DFT results

Zr3Ag (Imm2, no. 44); DFT-r2SCAN; CIELAB lightness L*: 81; CIELAB a* (+ red, − green): 2; color parameter b*: 2; CIELAB chroma: 3
Ti3Rh2Pt2 (C2/m, no. 12); DFT-r2SCAN; CIELAB lightness L*: 79; CIELAB a* (+ red, − green): 0.00; color parameter b*: -1; CIELAB chroma: 1
LaMg2Pd (Cmcm); DFT-r2SCAN; CIELAB lightness L*: 83; CIELAB a* (+ red, − green): -1; color parameter b*: 5; CIELAB chroma: 5
ScTi2P (Cmcm, no. 63); DFT-r2SCAN; CIELAB lightness L*: 73; CIELAB a* (+ red, − green): 5; color parameter b*: 2; CIELAB chroma: 5